Computed values

Compound & Symmetry & Method & Result \\
\hline
Sc3Al2GaN6 & P3m1, no. 156 & PBEsol & C13 128.4 GPa; C33 179.2 GPa; C44 65.94 GPa; ν_VRH 0.332; longitudinal sound speed in the polycrystalline material 7.950 km/s; transverse wave speed cT in a polycrystalline solid 3.985 km/s \\
Fe3PdNi12 & P4/mmm & PBEsol & C13 180.9 GPa; C33 307.6 GPa; C44 142.6 GPa; largest local magnetic moment (spin contribution) 2.875 μ_B; ν_VRH 0.299; longitudinal sound speed in the polycrystalline material 6.204 km/s \\
Ti2SiC & R3m, no. 160 & PBEsol & C13 101.2 GPa; C33 350.4 GPa; C44 139.6 GPa; ν_VRH 0.204; longitudinal sound speed in the polycrystalline material 8.797 km/s; transverse wave speed cT in a polycrystalline solid 5.367 km/s \\
RuNi6Cu & P4/mmm, no. 123 & r²SCAN & C13 183.2 GPa; C33 278.1 GPa; C44 139.0 GPa; largest local magnetic moment (spin contribution) 1.645 μ_B; ν_VRH 0.310; longitudinal sound speed in the polycrystalline material 5.884 km/s \\
KAgTe & P63/mmc & PBEsol & C13 10.99 GPa; C33 23.40 GPa; C44 11.55 GPa; ν_VRH 0.255; longitudinal sound speed in the polycrystalline material 3.137 km/s; transverse wave speed cT in a polycrystalline solid 1.799 km/s \\
NbRuGe & P-6m2, no. 187 & PBEsol & C13 100.6 GPa; C33 392.6 GPa; C44 69.88 GPa; ν_VRH 0.319; longitudinal sound speed in the polycrystalline material 6.005 km/s; transverse wave speed cT in a polycrystalline solid 3.094 km/s \\
ZrAlC2 & P4/mmm, no. 123 & PBEsol & C13 116.5 GPa; C33 329.2 GPa; C44 87.30 GPa; ν_VRH 0.272; longitudinal sound speed in the polycrystalline material 8.147 km/s; transverse wave speed cT in a polycrystalline solid 4.559 km/s \\
YLuO2H2 & P-4m2 & PBEsol & C13 81.21 GPa; C33 255.5 GPa; C44 76.48 GPa; ν_VRH 0.257; longitudinal sound speed in the polycrystalline material 5.878 km/s; transverse wave speed cT in a polycrystalline solid 3.361 km/s \\